Within r2SCAN, substitutional Sr on the Hf site neighboring substitutional Sc on the Hf site in ferroelectric orthorhombic HfO2 (remark: the host may rearrange around Sc_Hf–Sr_Hf(+2); the host may rearrange around Sc_Hf–Sr_Hf(+1)) is found to have a double donor level (+1/+2) above Ev of -0.22 eV. Within HSE06, substitutional F on the S site in HoCuS2 (space group Pnma, #62) (4c site (0.3, 0.25, 0.26)) (remark: 4f levels left out) is found to have a transition level (-1/+1) above Ev of 2.35 eV and a transition level (-1/+1) below Ec of 0.28 eV. Within r2SCAN with HSE06 band edges, substitutional La on the Li site in LiNbO3-type LiTaO3 (remark: further charges may be stable) is found to have a double donor level (+1/+2) above Ev of 4.82 eV and a double donor level (+1/+2) below Ec of 0.56 eV. Within r2SCAN with HSE06 band edges, substitutional vanadium on the Ga site in Bi3Ga5O12 (space group Ia-3d, #230) (24d: 0.38, 0, 0.25) (remark: further charges may be stable) is found to have a double donor level (+1/+2) above Ev of 2.40 eV, a double donor level (+1/+2) below Ec of 2.00 eV, a donor level (0/+1) above Ev of 2.74 eV and a donor level (0/+1) below Ec of 1.67 eV.